Calculated properties

With DFT-r2SCAN, we obtain for TaMoO$_{4}$ (#12) a net moment of 0.00 μB/formula unit. Calculations on Co$_{4}$As$_{3}$P$_{9}$ (#146) with DFT-r2SCAN yield a net moment of 0.00 μB/formula unit. With r2SCAN+U, we obtain for chromium tantalate (#65) a net moment of 0.00 μB/formula unit. Calculations on NaZnP (#194) with DFT-PBE yield a net moment of 0.00 μB/formula unit. With r2SCAN+rVV10, we obtain for C$_{24}$H$_{24}$MnN$_{6}$O$_{10}$ (#2) a net moment of 5.00 μB/formula unit. Calculations on CoCr$_{2}$Ti$_{3}$(PO$_{4}$)$_{6}$ (#1) with r2SCAN+U yield a net moment of 11.00 μB/formula unit. With DFT-r2SCAN, we obtain for TaNi$_{7}$Pt$_{4}$ (#2) a net moment of 4.58 μB/formula unit. With DFT-r2SCAN, we obtain for RaB$_{2}$O$_{4}$ (#60) a net moment of 0.00 μB/formula unit. With r2SCAN+rVV10, we obtain for IrSbTe (#29) a net moment of 0.00 μB/formula unit. With OFR2, we obtain for MnFe5In4 (P4/mmm) (remark: another spin order may be lower) a net moment of 12.18 μB/formula unit. With r2SCAN+U, we obtain for Sr$_{2}$CoSbO$_{6}$ (#12) a net moment of 0.00 μB/formula unit. With DFT-r2SCAN, we obtain for Sc$_{2}$Tc$_{3}$Si (#166) a net moment of 0.00 μB/formula unit. Calculations on Na$_{3}$GaS$_{3}$ (#14) with DFT-r2SCAN yield a net moment of 0.00 μB/formula unit. Calculations on NiMnSc2O6 (P21/c) with r2SCAN+U (remark: the magnetic order is undecided) yield a net moment of 5.0 μB/formula unit. With DFT-r2SCAN, we obtain for FeSi-type RuSi (P213) a net moment of 0.00 μB/formula unit. With DFT-r2SCAN, we obtain for AgBa$_{2}$AsO$_{6}$ (#87) a net moment of 0.00 μB/formula unit.